Simulation summary

| formula | symmetry | system | expt. | method | remark | result |
|---|---|---|---|---|---|---|
| Mn2FePb | P4/mmm, no. 123 | - | - | hybrid DFT (HSE06) | doubtful | lowest zone-centre optic mode frequency (negative when imaginary) 91.30 cm⁻¹ |
| Cd4Zn2STe5 | P3m1 | - | - | DFT (r2SCAN) | - | lowest zone-centre optic mode frequency (negative when imaginary) 19.48 cm⁻¹ |
| Ba2OPo | P4/nmm, no. 129 | - | - | PET-MAD-S 1.6 (machine-learned potential) | - | lowest zone-centre optic mode frequency (negative when imaginary) 52.32 cm⁻¹ |
| TiPdPtGa | F-43m, no. 216 | - | - | DFT (LDA) | - | lowest zone-centre optic mode frequency (negative when imaginary) 54.51 cm⁻¹ |
| CaMgBiCl | R-3m, no. 166 | - | - | rVV10 | - | lowest zone-centre optic mode frequency (negative when imaginary) 45.27 cm⁻¹ |
| BaPt4Cd | F-43m | -2% biaxial strain in the (001) plane | - | DFT-PBEsol | - | lowest zone-centre optic mode frequency (negative when imaginary) 60.26 cm⁻¹ |
| Ta5VN6 | P-6, no. 174 | - | - | DFT-PBEsol | - | lowest zone-centre optic mode frequency (negative when imaginary) 149.6 cm⁻¹ |
| Pb3Sn3SeS5 | Cm | +1.5% biaxial strain in the (100) plane, other dimensions held | - | hybrid DFT (HSE06) | - | lowest zone-centre optic mode frequency (negative when imaginary) 37.13 cm⁻¹ |
| BiCuO4 | Cmmm, no. 65 | -1% biaxial strain in the (001) plane | - | DFT-PBEsol | - | lowest zone-centre optic mode frequency (negative when imaginary) 106.0 cm⁻¹ |
| TaW6 | R-3m, no. 166 | - | - | EAM (force field) | - | lowest zone-centre optic mode frequency (negative when imaginary) 126.2 cm⁻¹ |
| Ca2Ga2S5 | P-3m1, no. 164 | - | - | BEEF-vdW | - | lowest zone-centre optic mode frequency (negative when imaginary) 35.05 cm⁻¹ |
| YIn4P5 | I-4m2 | - | - | DFT-PBEsol | - | lowest zone-centre optic mode frequency (negative when imaginary) 31.07 cm⁻¹ |
| Cu3TaS3Te | R3m, no. 160 | - | - | DFT-PBEsol | - | lowest zone-centre optic mode frequency (negative when imaginary) 80.01 cm⁻¹; ε∞ (isotropic average) 7.437; directionally averaged long-wavelength refractive index 2.727; birefringence n∥ − n⊥ relative to the optic axis 0.040 |
| chalcopyrite CuAlS2 | - | - | - | DFT-PBEsol | - | lowest zone-centre optic mode frequency (negative when imaginary) 81.56 cm⁻¹; direction-averaged lattice contribution to the thermal conductivity at 300 K 7.738 W m-1 K-1; in-plane (⊥ c) lattice thermal conductivity at 300 K 7.728 W m-1 K-1; lattice thermal conductivity in the c direction at 300 K 7.757 W m-1 K-1; direction-averaged lattice contribution to the thermal conductivity at 300 K with every element isotopically pure 7.768 W m-1 K-1 |
| CdSe | Pmmn, no. 59 | - | CdSe (wurtzite, P63mc): thermal conductivity 6.2 W/(m K) (single crystal) | DFT-PBEsol | - | lowest zone-centre optic mode frequency (negative when imaginary) 25.04 cm⁻¹; direction-averaged lattice contribution to the thermal conductivity at 300 K 1.615 W m-1 K-1; direction-averaged lattice contribution to the thermal conductivity at 300 K with every element isotopically pure 1.626 W m-1 K-1 |
| SnSi3 | P-4m2, no. 115 | - | - | PET-MAD-S 1.6 (machine-learned potential) | - | lowest zone-centre optic mode frequency (negative when imaginary) 111.3 cm⁻¹ |